Simulation summary

## C19H13BrO2 (P21)
r2SCAN+rVV10 results
avg. Bader charge (C): 0.08 e
avg. Bader charge (H): 0.07 e
avg. Bader charge (O): -1.17 e
avg. Bader charge (Br): -0.14 e

## Ga₂Pt₂Sc (#11)
r2SCAN meta-GGA results
avg. Bader charge (Sc): 1.70 e
avg. Bader charge (Pt): -1.36 e
avg. Bader charge (Ga): 0.51 e

## Zr5Fe4Ir (P4/mmm)
r2SCAN meta-GGA results
avg. Bader charge (Zr): 1.32 e
avg. Bader charge (Fe): -1.20 e
avg. Bader charge (Ir): -1.76 e

## TaV2S6 (P-1)
r2SCAN+rVV10 results
avg. Bader charge (Ta): 2.15 e
avg. Bader charge (V): 1.55 e
avg. Bader charge (S): -0.87 e

## PdNiTi₄ (#123)
r2SCAN meta-GGA results
avg. Bader charge (Ni): -1.45 e
avg. Bader charge (Pd): -1.43 e

## Al₂AuRh (#123)
r2SCAN meta-GGA results
avg. Bader charge (Rh): -2.29 e
avg. Bader charge (Au): -1.63 e
avg. Bader charge (Al): 1.96 e

## Hg₂NaCsF₈ (#2)
r2SCAN meta-GGA results
avg. Bader charge (Cs): 0.95 e
avg. Bader charge (Na): 0.92 e
avg. Bader charge (Hg): 1.59 e
avg. Bader charge (F): -0.63 e

## SmCoO3 (Pnma)
r2SCAN+U results
avg. Bader charge (Sm): 2.21 e
avg. Bader charge (Co): 1.51 e
avg. Bader charge (O): -1.24 e